{"compound": "Pt2Ga2Al", "space_group": "#156", "method": "r2SCAN meta-GGA", "current spin polarisation (positive for majority spin) [%]": 0.00, "minimum directional plasma frequency [eV]": 4.08, "ωp (maximum over directions) [eV]": 6.17, "bulk resistivity times mean free path, ρ0λ [10⁻¹⁶ Ω m²]": 17.3, "product of bulk resistivity and mean free path along the most favourable axis [10⁻¹⁶ Ω m²]": 14.3, "resistivity times electron mean free path along the axis where the product is largest [10⁻¹⁶ Ω m²]": 29.8}
{"compound": "Ag5Te4", "space_group": "#25", "method": "r2SCAN meta-GGA", "current spin polarisation (positive for majority spin) [%]": 0.00, "minimum directional plasma frequency [eV]": 2.71, "ωp (maximum over directions) [eV]": 3.93, "bulk resistivity times mean free path, ρ0λ [10⁻¹⁶ Ω m²]": 20.4, "product of bulk resistivity and mean free path along the most favourable axis [10⁻¹⁶ Ω m²]": 16.5, "resistivity times electron mean free path along the axis where the product is largest [10⁻¹⁶ Ω m²]": 31.9}
{"compound": "KBaNb2O5F", "space_group": "#123", "method": "r2SCAN meta-GGA", "current spin polarisation (positive for majority spin) [%]": 0.00, "minimum directional plasma frequency [eV]": 0.89, "ωp (maximum over directions) [eV]": 4.76, "bulk resistivity times mean free path, ρ0λ [10⁻¹⁶ Ω m²]": 20.8, "product of bulk resistivity and mean free path along the most favourable axis [10⁻¹⁶ Ω m²]": 14.1, "resistivity times electron mean free path along the axis where the product is largest [10⁻¹⁶ Ω m²]": 386.6}
{"compound": "Ti4Al3", "space_group": "P6/mmm", "method": "r2SCAN meta-GGA", "current spin polarisation (positive for majority spin) [%]": 0.00, "minimum directional plasma frequency [eV]": 3.01, "ωp (maximum over directions) [eV]": 4.42, "bulk resistivity times mean free path, ρ0λ [10⁻¹⁶ Ω m²]": 16.6, "product of bulk resistivity and mean free path along the most favourable axis [10⁻¹⁶ Ω m²]": 11.6, "resistivity times electron mean free path along the axis where the product is largest [10⁻¹⁶ Ω m²]": 21.1}
{"compound": "Bi3Te2S", "space_group": "P-3m1", "method": "r²SCAN+rVV10", "current spin polarisation (positive for majority spin) [%]": 0.00, "root-mean-square Fermi speed ⟨v_F²⟩^(1/2) [10⁵ m/s]": 2.85, "minimum directional plasma frequency [eV]": 0.07, "ωp,a [eV]": 0.39, "plasma energy along the b direction [eV]": 0.39, "plasma frequency along the c axis [eV]": 0.07}
{"compound": "Sb2As", "space_group": "#164", "method": "r²SCAN+rVV10", "current spin polarisation (positive for majority spin) [%]": 0.00, "root-mean-square Fermi speed ⟨v_F²⟩^(1/2) [10⁵ m/s]": 15.86, "minimum directional plasma frequency [eV]": 10.47, "bulk resistivity times mean free path, ρ0λ [10⁻¹⁶ Ω m²]": 7.1, "product of bulk resistivity and mean free path along the most favourable axis [10⁻¹⁶ Ω m²]": 7.1, "resistivity times electron mean free path along the axis where the product is largest [10⁻¹⁶ Ω m²]": 7.1}
{"compound": "NbV2C", "space_group": "#12", "method": "r2SCAN meta-GGA", "current spin polarisation (positive for majority spin) [%]": 0.00, "minimum directional plasma frequency [eV]": 3.33, "ωp (maximum over directions) [eV]": 4.25, "bulk resistivity times mean free path, ρ0λ [10⁻¹⁶ Ω m²]": 12.3, "product of bulk resistivity and mean free path along the most favourable axis [10⁻¹⁶ Ω m²]": 9.9, "resistivity times electron mean free path along the axis where the product is largest [10⁻¹⁶ Ω m²]": 16.2}
{"compound": "Pd4Cu3", "space_group": "#12", "method": "r2SCAN meta-GGA", "current spin polarisation (positive for majority spin) [%]": 0.00, "minimum directional plasma frequency [eV]": 3.72, "ωp (maximum over directions) [eV]": 4.33, "bulk resistivity times mean free path, ρ0λ [10⁻¹⁶ Ω m²]": 13.9, "product of bulk resistivity and mean free path along the most favourable axis [10⁻¹⁶ Ω m²]": 12.8, "resistivity times electron mean free path along the axis where the product is largest [10⁻¹⁶ Ω m²]": 16.4}
{"compound": "rock-salt NbC", "space_group": "Fm-3m", "method": "r2SCAN meta-GGA", "current spin polarisation (positive for majority spin) [%]": 0.00, "minimum directional plasma frequency [eV]": 7.71, "ωp (maximum over directions) [eV]": 7.71, "bulk resistivity times mean free path, ρ0λ [10⁻¹⁶ Ω m²]": 7.1, "product of bulk resistivity and mean free path along the most favourable axis [10⁻¹⁶ Ω m²]": 7.1, "resistivity times electron mean free path along the axis where the product is largest [10⁻¹⁶ Ω m²]": 7.1}
{"compound": "KAu11Ga20", "space_group": "#123", "method": "r²SCAN+rVV10", "current spin polarisation (positive for majority spin) [%]": 0.00, "root-mean-square Fermi speed ⟨v_F²⟩^(1/2) [10⁵ m/s]": 8.53, "bulk resistivity times mean free path, ρ0λ [10⁻¹⁶ Ω m²]": 15.4, "product of bulk resistivity and mean free path along the most favourable axis [10⁻¹⁶ Ω m²]": 11.6, "ωp (maximum over directions) [eV]": 6.15}